ordered CaIn1.5Ga0.5Te4 (Pm, #6), +1.2% (010) biaxial strain by DFT-r2SCAN => average volume per atom 34.8 A^3/atom
BiPtTiO6 (P2_12_12_1, #19) by r2SCAN+rVV10 => average volume per atom 12.0 A^3/atom
LaFeNiP2 (I-4m2, #119) by DFT-r2SCAN => average volume per atom 16.5 A^3/atom
NaLa3SiS3 (I4132) by DFT-r2SCAN => average volume per atom 27.1 A^3/atom